According to r2SCAN + SOC, electron carriers in strontium bismuth oxide Sr4Bi2O in P2_1/m, no. 11 (remark: The undoped crystal's own electrons and holes change the coefficient by 10 μV/K or more up to 10¹⁸ per cm³ at 600 K and up to 10¹⁹ at 900 K, and the second set's often at heavier doping and lower temperature too. Those values hang on the gap, and on giving electrons and holes the same relaxation time. r2SCAN usually makes a gap too narrow. HSE06 gives these bands a gap of 0.14 eV) has a Seebeck coefficient at 300 K (doping 1e+18 per cm³) of -186 μV/K, a Seebeck coefficient at 300 K (doping 1e+19 per cm³) of -74 μV/K and a Seebeck coefficient at 300 K (doping 1e+20 per cm³) of -32 μV/K.